Computed values

| crystal | symmetry | case | functional | remark | result |
|---|---|---|---|---|---|
| In5Rh6Zr | #65 | - | DFT-r2SCAN | - | electric field gradient V_zz at Zr -0.33 ×10²¹ V/m²; EFG asymmetry (Zr) 0.86; magnitude of the Zr quadrupole coupling constant 1.39 MHz; highest ν_NQR(Zr) 0.375 MHz |
| scheelite-type barium molybdate | - | - | DFT-r2SCAN | - | electron Fröhlich coupling constant 6.47; Fröhlich α (holes) 7.85; mean longitudinal optical phonon energy 40 meV |
| tetracalcium trialuminate (Ca4Al6O13) | #217 | Al self-interstitial | DFT-HSE06 | further charges may be stable | ε(3+/2+) − E_v 3.04 eV; E_c − ε(3+/2+) 2.52 eV; ε(2+/+) − E_v 4.04 eV; E_c − ε(2+/+) 1.52 eV |
| Mg2RbCs2Br7 | #139 | - | DFT-HSE06 | - | calculated min. direct gap 4.82 eV; calculated E_g (with SOC) 4.41 eV |
| AuTi2S4 | Fd-3m | - | DFT-r2SCAN | - | free-carrier plasma frequency 1.98 eV; root-mean-square Fermi velocity 2.74 ×10⁵ m/s; λ × ρ_0 35.9 ×10⁻¹⁶ Ω m²; charge-current spin polarization P_j 64 % |
| CuSc2O4 | #139 | - | DFT-PBEsol | - | density of states N(E) averaged over approximately E_F ± 0.2 eV 0.088 states/eV per atom |
| GaSr3N3 | #176 | - | r2SCAN, harmonic | - | lowest Γ-point optical phonon frequency (r2SCAN, negative if imaginary) 104 cm⁻¹; frequency of the top phonon branch at Γ at the r2SCAN level, ignoring LO-TO splitting 593 cm⁻¹; minimum r2SCAN phonon frequency at cell-doubling zone-boundary points (negative if imaginary) 56 cm⁻¹; frequency of the leading phonon instability in r²SCAN (negative, 0 if no mode is unstable) 0 cm⁻¹; r²SCAN maximum phonon frequency ω_max 615 cm⁻¹; avg. phonon freq. (DFT, r2SCAN) 257 cm⁻¹ |
| NbScCd2O6 | #14 | - | r2SCAN shifted to the HSE06 gap | - | RI at 589 nm (54° from the c axis) 2.25; n (E ∥ b, λ = 589 nm) 2.28; n (λ = 589 nm, E at 19° to a) 2.29 |
| Y2BaSi2O7F2 | #2 | vacant F site, Wyckoff 2i, x = 0.35, y = 0.48, z = 0.07, growth conditions giving the defect its lowest formation energy | r2SCAN with HSE06 band edges | further charges may be stable | defect formation energy E^f for a mid-gap Fermi level -0.32 eV |
| Sn2Rh | #225 | (001) biaxial strain, ε = +1% | PET-MAD-S 1.6 (machine-learned potential) | without LO-TO splitting | highest-frequency Γ mode without LO–TO splitting 160 cm⁻¹ |
| Ga3Ir2Li3 | #160 | - | DFT-r2SCAN | - | absorption cross section per unit volume of a small sphere in water from 400 to 700 nm 23 μm²/μm³; absorption cross section per unit volume of a small sphere in water from 700 to 1350 nm 3.7 μm²/μm³ |
| CoFe7 | #47 | - | DFT-r2SCAN | - | G 76.1 GPa; Young's modulus 200 GPa; transverse contraction ratio 0.32; ρ_calc 8.05 g/cm³; elastic anisotropy index Aᵁ 0.99 |